* Bi₂Te₂Se in #11, hole-type charge carriers: HSE06 with spin–orbit coupling Seebeck coefficient at 600 K and a carrier concentration of 1e+18 cm⁻³ -136 μV K⁻¹, Seebeck coefficient at 600 K and a carrier concentration of 1e+19 cm⁻³ -75 μV K⁻¹, Seebeck coefficient at 600 K and a carrier concentration of 1e+20 cm⁻³ 215 μV K⁻¹, Seebeck coefficient at 600 K and a carrier concentration of 1e+21 cm⁻³ 84 μV K⁻¹
* AgGa₃As₂Se₂ in #115, conduction electrons: r²SCAN with spin–orbit coupling (remark: The undoped crystal's own electrons and holes change the coefficient by 10 μV/K or more up to 10¹⁸ per cm³ at 900 K, and the second set's often at heavier doping and lower temperature too. Those values hang on the gap, and on giving electrons and holes the same relaxation time. r2SCAN usually makes a gap too narrow. HSE06 gives these bands a gap of 0.87 eV) Seebeck coefficient at 600 K and a carrier concentration of 1e+18 cm⁻³ -242 μV K⁻¹, Seebeck coefficient at 600 K and a carrier concentration of 1e+19 cm⁻³ -102 μV K⁻¹
* Ba₃Sc₂S₆ in #139, conduction electrons: HSE06 with spin–orbit coupling Seebeck coefficient at 600 K and a carrier concentration of 1e+18 cm⁻³ -577 μV K⁻¹, Seebeck coefficient at 600 K and a carrier concentration of 1e+19 cm⁻³ -379 μV K⁻¹, Seebeck coefficient at 600 K and a carrier concentration of 1e+20 cm⁻³ -182 μV K⁻¹, Seebeck coefficient at 600 K and a carrier concentration of 1e+21 cm⁻³ -43 μV K⁻¹
* ScSb₃Te₆ in #166, hole-type charge carriers: r²SCAN with spin–orbit coupling (remark: The undoped crystal's own electrons and holes change the coefficient by 10 μV/K or more up to 10¹⁸ per cm³ at 600 K and up to 10¹⁹ at 900 K, and the second set's often at heavier doping and lower temperature too. Those values, of which some even have their sign reversed, hang on the gap, and on giving electrons and holes the same relaxation time. r2SCAN usually makes a gap too narrow. HSE06 gives these bands a gap of 0.87 eV) Seebeck coefficient at 600 K and a carrier concentration of 1e+18 cm⁻³ 535 μV K⁻¹, Seebeck coefficient at 600 K and a carrier concentration of 1e+19 cm⁻³ 453 μV K⁻¹, Seebeck coefficient at 600 K and a carrier concentration of 1e+20 cm⁻³ 264 μV K⁻¹, Seebeck coefficient at 600 K and a carrier concentration of 1e+21 cm⁻³ 92 μV K⁻¹
* AsS₂ in #5, hole-type charge carriers: HSE06 with spin–orbit coupling Seebeck coefficient at 600 K and a carrier concentration of 1e+18 cm⁻³ 649 μV K⁻¹, Seebeck coefficient at 600 K and a carrier concentration of 1e+19 cm⁻³ 451 μV K⁻¹, Seebeck coefficient at 600 K and a carrier concentration of 1e+20 cm⁻³ 259 μV K⁻¹, Seebeck coefficient at 600 K and a carrier concentration of 1e+21 cm⁻³ 101 μV K⁻¹
* AgCu₂NbSe₄ in #111, hole-type charge carriers: r²SCAN with spin–orbit coupling Seebeck coefficient at 600 K and a carrier concentration of 1e+18 cm⁻³ 637 μV K⁻¹, Seebeck coefficient at 600 K and a carrier concentration of 1e+19 cm⁻³ 439 μV K⁻¹, Seebeck coefficient at 600 K and a carrier concentration of 1e+20 cm⁻³ 250 μV K⁻¹, Seebeck coefficient at 600 K and a carrier concentration of 1e+21 cm⁻³ 102 μV K⁻¹
* Ba2ZnSc(BO3)3 in P-1, holes: r²SCAN with spin–orbit coupling (remark: The holes are so heavy that they may hop rather than move in bands, which the calculation assumes) Seebeck coefficient at 600 K and a carrier concentration of 1e+18 cm⁻³ 794 μV K⁻¹, Seebeck coefficient at 600 K and a carrier concentration of 1e+19 cm⁻³ 595 μV K⁻¹, Seebeck coefficient at 600 K and a carrier concentration of 1e+20 cm⁻³ 397 μV K⁻¹, Seebeck coefficient at 600 K and a carrier concentration of 1e+21 cm⁻³ 197 μV K⁻¹
* Ba₆Mg₇F₂₆ in #71, hole-type charge carriers: r²SCAN with spin–orbit coupling (remark: The holes are so heavy that they may hop rather than move in bands, which the calculation assumes) Seebeck coefficient at 600 K and a carrier concentration of 1e+18 cm⁻³ 767 μV K⁻¹, Seebeck coefficient at 600 K and a carrier concentration of 1e+19 cm⁻³ 568 μV K⁻¹, Seebeck coefficient at 600 K and a carrier concentration of 1e+20 cm⁻³ 370 μV K⁻¹, Seebeck coefficient at 600 K and a carrier concentration of 1e+21 cm⁻³ 172 μV K⁻¹
* ammonium trifluoroberyllate (NH₄BeF₃) in #14, hole-type charge carriers: r²SCAN with spin–orbit coupling (remark: The holes are so heavy that they may hop rather than move in bands, which the calculation assumes) Seebeck coefficient at 600 K and a carrier concentration of 1e+18 cm⁻³ 860 μV K⁻¹, Seebeck coefficient at 600 K and a carrier concentration of 1e+19 cm⁻³ 662 μV K⁻¹, Seebeck coefficient at 600 K and a carrier concentration of 1e+20 cm⁻³ 464 μV K⁻¹, Seebeck coefficient at 600 K and a carrier concentration of 1e+21 cm⁻³ 265 μV K⁻¹
* CaPt₃O₆ in #65, hole-type charge carriers: HSE06 with spin–orbit coupling Seebeck coefficient at 600 K and a carrier concentration of 1e+18 cm⁻³ 710 μV K⁻¹, Seebeck coefficient at 600 K and a carrier concentration of 1e+19 cm⁻³ 512 μV K⁻¹, Seebeck coefficient at 600 K and a carrier concentration of 1e+20 cm⁻³ 312 μV K⁻¹, Seebeck coefficient at 600 K and a carrier concentration of 1e+21 cm⁻³ 98 μV K⁻¹
* Ag2HgSiTe3Se in Cm, electrons: r²SCAN with spin–orbit coupling (remark: The undoped crystal's own electrons and holes change the coefficient by 10 μV/K or more up to 10¹⁸ per cm³ at 600 K and up to 10¹⁹ at 900 K, and the second set's often at heavier doping and lower temperature too. Those values hang on the gap, and on giving electrons and holes the same relaxation time. r2SCAN usually makes a gap too narrow. HSE06 gives these bands a gap of 0.83 eV) Seebeck coefficient at 600 K and a carrier concentration of 1e+18 cm⁻³ -440 μV K⁻¹, Seebeck coefficient at 600 K and a carrier concentration of 1e+19 cm⁻³ -290 μV K⁻¹, Seebeck coefficient at 600 K and a carrier concentration of 1e+20 cm⁻³ -144 μV K⁻¹, Seebeck coefficient at 600 K and a carrier concentration of 1e+21 cm⁻³ -41 μV K⁻¹
* Ba₂CaGa₂As₄ in #12, conduction electrons: r²SCAN with spin–orbit coupling (remark: The undoped crystal's own electrons and holes change the coefficient by 10 μV/K or more up to 10¹⁸ per cm³ at 300 K, up to 10¹⁹ at 600 K and up to 10²⁰ at 900 K, and the second set's often at heavier doping and lower temperature too. Those values hang on the gap, and on giving electrons and holes the same relaxation time. r2SCAN usually makes a gap too narrow. HSE06 gives these bands a gap of 0.52 eV) Seebeck coefficient at 600 K and a carrier concentration of 1e+18 cm⁻³ -122 μV K⁻¹, Seebeck coefficient at 600 K and a carrier concentration of 1e+19 cm⁻³ -199 μV K⁻¹, Seebeck coefficient at 600 K and a carrier concentration of 1e+20 cm⁻³ -172 μV K⁻¹, Seebeck coefficient at 600 K and a carrier concentration of 1e+21 cm⁻³ -26 μV K⁻¹